Computed values

We ran r2SCAN with HSE06 band edges on interstitial Mo in Dy2O3 (Ia-3) (remark: further charges may be stable) and found that its number of unpaired electrons (q = 0) is 0.00.
When interstitial H in Ba3SrSb2O9 (P-1) is calculated with r2SCAN with HSE06 band edges, the number of unpaired electrons (q = +1) is 0.00, the number of unpaired electrons (q = 0) is 1 and the number of unpaired electrons (q = -1) is 0.00.
When boron replacing carbon (B_C) in Si₂CN₄ (Aea2) is calculated with r2SCAN with HSE06 band edges (remark: further charges may be stable), the number of unpaired electrons (q = 0) is 1 and the number of unpaired electrons (q = -1) is 0.00.
When Zn on Ba's site in BaZn2(AsO4)2 (P21/c) is calculated with r2SCAN with HSE06 band edges, the number of unpaired electrons (q = +1) is 1, the number of unpaired electrons (q = 0) is 0.00 and the number of unpaired electrons (q = -1) is 1.
We ran r2SCAN with HSE06 band edges on interstitial oxygen (Oᵢ) in monoclinic TiBa₂O₄ (remark: further charges may be stable) and found that its number of unpaired electrons (q = +2) is 0.00, its number of unpaired electrons (q = +1) is 1, its number of unpaired electrons (q = 0) is 0.00 and its number of unpaired electrons (q = -2) is 0.00.
We ran r2SCAN+rVV10 with HSE06 band edges on nitrogen replacing sulfur (N_S) in GeSeS (P2₁/c) and found that its number of unpaired electrons (q = +1) is 0.00, its number of unpaired electrons (q = 0) is 1 and its number of unpaired electrons (q = -1) is 0.00.
We ran r2SCAN with HSE06 band edges on chlorine replacing carbon (Cl_C) in B₄C (Cm) (2a position with (x, y, z) = (0.57, 0, 0.92)) (remark: further charges may be stable) and found that its number of unpaired electrons (q = +3) is 0.00, its number of unpaired electrons (q = +2) is 1, its number of unpaired electrons (q = +1) is 0.00, its number of unpaired electrons (q = 0) is 1 and its number of unpaired electrons (q = -2) is 1.
We ran r2SCAN with HSE06 band edges on interstitial magnesium (Mgᵢ) in Nb₂MgO₆ (Pbcn) and found that its number of unpaired electrons (q = +2) is 0.00, its number of unpaired electrons (q = +1) is 1 and its number of unpaired electrons (q = 0) is 0.00.
When antisite copper on the germanium sublattice (Cu_Ge) in CuGeAsS (R3m) is calculated with r2SCAN with HSE06 band edges (remark: further charges may be stable), the number of unpaired electrons (q = -1) is 0.00 and the number of unpaired electrons (q = -2) is 1.
When antisite cadmium on the arsenic sublattice (Cd_As) in CaAl2Si2-type Cd₂BaAs₂ is calculated with r2SCAN+rVV10 with HSE06 band edges (remark: further charges may be stable), the number of unpaired electrons (q = +3) is 0.00 and the number of unpaired electrons (q = +2) is 1.
We ran r2SCAN+rVV10 with HSE06 band edges on S vacancy in PtP2S6 (C2) (site 4c at 0.24 0.84 0.24) (remark: further charges may be stable) and found that its number of unpaired electrons (q = +1) is 1, its number of unpaired electrons (q = 0) is 0.00 and its number of unpaired electrons (q = -1) is 1.
We ran r2SCAN+rVV10 with HSE06 band edges on antisite gold on the barium sublattice (Au_Ba) in SnAu₂BaS₄ (C222₁) and found that its number of unpaired electrons (q = 0) is 1, its number of unpaired electrons (q = -1) is 0.00 and its number of unpaired electrons (q = -2) is 1.